Simulation summary

Formula; Space group; Method; Result
YbPtSi; Pnma; DFT (r2SCAN); "unit-cell volume (Z = 4) 218.6 Å³; volume per atom 18.22 Å³"
2H-molybdenum(IV) selenide; P6_3/mmc; r2SCAN+rVV10; "volume of the conventional unit cell 123.9 Å³; number of formula units Z 2"
BaHOBr; P63mc; hybrid DFT (HSE06); "unit cell volume 191.7 Å³; number of atoms in the cell 8"
wurtzite lithium fluoride; P6_3mc; hybrid DFT (HSE06); volume of the conventional unit cell (Z = 2) 39.96 Å³
InN2Sc; P-4m2; DFT (PBEsol); "unit cell volume 59.28 Å³; number of formula units Z 1; volume per atom 14.82 Å³"
Nb2Ni3; I4/mmm; DFT (PBEsol); "cell volume V 132.9 Å³; number of formula units Z 2; volume per atom 13.29 Å³"
Ga7Hg; Fm-3m; DFT (r2SCAN); unit cell volume (32 atoms) 599.4 Å³
V7Zn; R-3m; DFT (r2SCAN); volume of the unit cell (hexagonal axes, Z = 6) 642.2 Å³
EuLu2Se4; Pnma; PBE+U; "volume of the conventional unit cell 750.4 Å³; number of atoms in the cell 28"
KAgAu2F8; I-4; DFT (r2SCAN); "unit cell volume (Z = 2) 362.2 Å³; volume per atom 15.09 Å³"
Cd8S6SeTe; Pm; DFT (LDA); "volume of the conventional unit cell 407.6 Å³; number of atoms in the cell 16"
Hg3Se2Te; Cc; DFT (r2SCAN); unit-cell volume (24 atoms) 752.6 Å³
ReGaSi; P4/nmm; DFT (PBE); unit-cell volume (6 atoms) 83.64 Å³
CdInSb2Sr; P3m1; DFT (PBEsol); "unit cell volume 153.8 Å³; number of atoms in the cell 5"
ZrSiTe (zirconium silicon telluride); P4/nmm; rev-vdW-DF2; "cell volume 131.1 Å³; number of formula units Z 2"
Mo5Nb4Ta2W; Cm; hybrid DFT (HSE06); "conventional cell volume 396.3 Å³; number of atoms in the cell 24"